Q: What does r2SCAN meta-GGA give for the (111) surface plane of Th₂NiZnGe₂ in Pmm2?
A: The surface energy is 1.3 J/m².